Calculations on the cation-first junction between AlSb and underlying In2PAs held at −1% strain with LDA (remark: positive if it keeps its carrier in the second material) yield a valence band offset (VBO) of -0.480 eV and a conduction-band offset ΔEc of 1.20 eV.